Crystal, Space group, System, Method, Remark, Result, experimental value
orthorhombic La2SbS5, Pbam, -, r2SCAN meta-GGA, -, shear modulus 40.6 GPa; Young's modulus (Y) 104 GPa; Poisson coefficient 0.28; ρ 5.05 g cm⁻³; bulk modulus (K) 75.2 GPa; Ranganathan–Ostoja-Starzewski anisotropy index 0.43, -
orthorhombic ordered Hf0.5Zr0.5B2, Pmmm, -, r2SCAN meta-GGA, -, magnitude of CQ(Zr) 18.0 MHz; highest NQR transition frequency for Zr 5.38 MHz, -
monoclinic CsLiPbSe2, C2/m, -, r2SCAN+rVV10 shifted to the HSE06 gap, -, long-wavelength refractive index 2.32; ε_inf 5.37; index of refraction at 589 nm 2.55; static electronic birefringence 0.096; birefringence Δn at 589 nm 0.223; threshold energy for direct absorption of 1 per micrometer 2.32 eV, -
KCr5Se8, C2/m, -, r2SCAN meta-GGA, -, bulk modulus K 51 GPa, -
3R-MoSe2, -, V(Mo) center, r2SCAN+rVV10 with HSE06 band edges, -, number of unpaired electrons in the -1 charge state 1, -
hexagonal ScZr8, P6/mmm, -, r2SCAN+SOC, -, density of states within about 0.2 eV of the Fermi energy 0.591 states/eV per atom, -
Ba2Ca4N, I4/mmm, -, r2SCAN meta-GGA, -, theoretical energy gap 0.00 eV, -
Sc2PtCuGa4, Amm2, -, r2SCAN meta-GGA, -, bulk modulus K 120 GPa, -
triclinic NbI5, P-1, -, LAK, -, ΔHf -0.50 eV per atom, "NbI5 (phase not stated): formation enthalpy = -268.6 kJ/mol, or -0.464 eV/atom (298 K)"
Sc4Ru2CuAl, R-3m, -, r2SCAN meta-GGA, -, average QTAIM atomic volume of Sc 10.8 Å3; average QTAIM atomic volume of Ru 27.1 Å3; average QTAIM atomic volume of Cu 19.5 Å3; average QTAIM atomic volume of Al 20.0 Å3, -
VSb3(PO4)6, R3, -, r2SCAN+U, -, V-site Vzz 8.30 ×10²¹ V/m²; V-site field-gradient asymmetry parameter 0.00; magnitude of CQ(V) 10.4 MHz; highest NQR transition frequency for V 2.24 MHz, -
orthorhombic Ta6Mo5Sn, Immm, -, r2SCAN meta-GGA, -, CIE 1976 lightness 79; a* value 1; CIELAB b* 2; CIELAB chroma C* 3, -
cubic Ba2NdSbO6, Fm-3m, -, r2SCAN shifted to the HSE06 gap, -, threshold energy for direct absorption of 10 per micrometer 6.61 eV; α_dir(589 nm) 0.00 per μm; photovoltaic efficiency limit of a 0.5 μm film from direct optical transitions 0.0 %, -
rhombohedral BaAu5, R32, -, r2SCAN meta-GGA, -, resistivity–mean free path product along the worst axis 26.2 ×10⁻¹⁶ Ω m², -
rhombohedral TeO3, R32, carriers: electrons, HSE06 hybrid DFT, -, "minimum eigenvalue of the electron effective mass tensor at the HSE06 level 0.34 m_e; maximum eigenvalue of the electron effective mass tensor at the HSE06 level 0.51 m_e; assured DOS mass md* for electrons from HSE06 0.37 m_e; Nv*K* (electrons, HSE06) 1; assured electron complexity factor (HSE06) 1; smallest HSE06 direct gap between the first and second conduction bands near the band edge 0.81 eV", -
SrLuCuS3, Cmcm, Cu vacancy, r2SCAN with HSE06 band edges, -, acceptor ionization energy (0/-1) 0.05 eV; transition level ε(0/-1) measured down from the CBM 2.22 eV, -
tetragonal V2CuSn, P4/mmm, -, r2SCAN meta-GGA, -, reflectance (λ = 450 nm) 53 %; reflectance (λ = 550 nm) 52 %; reflectance (λ = 633 nm) 52 %; reflectance (λ = 650 nm) 51 %, -
tetragonal Hf2NbIn, P4/mmm, -, r2SCAN meta-GGA, -, shear modulus 49 GPa; Young's modulus (Y) 129 GPa, -
tetragonal Rh2IrPt9, P4/mmm, -, r2SCAN meta-GGA, -, ΔHf 0.02 eV per atom, -
tetragonal ZrTi4Zn, P4/mmm, -, r2SCAN meta-GGA, -, wavelength of the dip in reflectivity 420 nm; reflectance at the local minimum of the reflection spectrum 48 %, -
CaTiPt2, P4/mmm, -, r2SCAN meta-GGA, -, Ti–Pt nearest-neighbor distance 2.68 angstrom; Ca–Pt nearest-neighbor distance 3.14 angstrom, -
Rb2Pm2US6, C2/m, -, HSE06 hybrid DFT, 4f levels left out, theoretical energy gap 2.77 eV, -
NaZn13-type LaCo13, -, -, r2SCAN meta-GGA, -, interband imaginary permittivity ε″ at 3 eV 20; interband imaginary permittivity ε″ at 5 eV 5.2, -
Rb2KTeH, P4/mmm, +2% uniaxial strain along [100], WC, -, E_strained − E_unstrained 1.173 meV per atom; uniaxial normal stress (compression negative) 0.616 GPa, -